DFT results

Compound, Space group, Functional, Remark, Result
AlSBr, Pmn21, LDA, -, unit cell volume (Z = 2) 144.3 Å³
ordered Hf1.5Zr0.5Tc, P4/mmm, r2SCAN, -, unit cell volume 114.6 Å³; number of atoms in the cell 6
BaBiO3, R3, r2SCAN, -, "unit cell volume (hexagonal axes, Z = 6) 545.1 Å³; volume per atom 18.17 Å³"
GeSnO3, R3m, HSE06, doubtful: two programs disagree under PBEsol, unit cell volume (hexagonal axes) 204.5 Å³; number of formula units Z 3
Zn4PtAu2, R-3m, PBEsol, -, "unit cell volume (hexagonal axes, Z = 3) 334.5 Å³"
LaLi2SbTe4, C2, r2SCAN, -, unit cell volume 505.6 Å³; number of formula units Z 2
Li2SnPoO6, Pnn2, r2SCAN, -, unit cell volume (20 atoms) 232.6 Å³
Mo5Nb3, C2/m, PET-MAD-S 1.6 (machine-learned potential), -, unit cell volume (16 atoms) 264.6 Å³
Zn3HgS3Se, P3m1, PBEsol, -, unit cell volume 171.3 Å³; number of formula units Z 1; volume per atom 21.41 Å³
InAu2Ca, P4/mmm, HSE06, -, unit cell volume 87.46 Å³; number of atoms in the cell 4; volume per atom 21.87 Å³
Cd2HgSeTe2, Cm, PET-OMat-S (machine-learned potential), -, unit cell volume 411.9 Å³; number of atoms in the cell 12
CdK4P2, R-3m, PBE+D3, -, "unit cell volume (hexagonal axes, Z = 3) 750.3 Å³; volume per atom 35.73 Å³"
Zn3PdSc3Ge2, P-62m, r2SCAN, -, unit cell volume 154.2 Å³; number of formula units Z 1
Ag2BaS2, I4/mmm, MS1, -, unit cell volume (10 atoms) 228.0 Å³
GSO (Gd2SiO5), -, r²SCAN+rVV10, -, unit cell volume (Z = 4) 409.9 Å³
La2LiSb4, P-4m2, r2SCAN, -, unit cell volume 200.1 Å³; number of atoms in the cell 7; volume per atom 28.58 Å³
glaserite-type Mo2NaK3O8, P-3m1, r2SCAN, -, unit cell volume 237.2 Å³; number of formula units Z 1; volume per atom 16.94 Å³
CuGaS2, Ama2, SevenNet-0+D3(BJ) (machine-learned potential), -, unit cell volume 590.0 Å³; number of atoms in the cell 32; volume per atom 18.44 Å³
ordered Cd0.75Hg0.25S, P-43m, PBE, -, unit cell volume 213.6 Å³; number of atoms in the cell 8; volume per atom 26.70 Å³
Fe20V3Y3Sm3, R3m, PBE, -, unit cell volume (hexagonal axes) 1319 Å³; number of formula units Z 3
Sc2Ca3O6, I4/mmm, r²SCAN+D3(BJ), -, unit cell volume 297.7 Å³; number of formula units Z 2
Zn2CuO3, P63/mmc, r2SCAN, -, unit cell volume 133.4 Å³; number of formula units Z 2; volume per atom 11.12 Å³
Mo3Sb7, Im-3m, r2SCAN, -, unit cell volume (40 atoms) 890.4 Å³
YCuAs2, P4/nmm, SevenNet-0 (machine-learned potential), -, unit cell volume (8 atoms) 151.9 Å³; volume per atom 18.98 Å³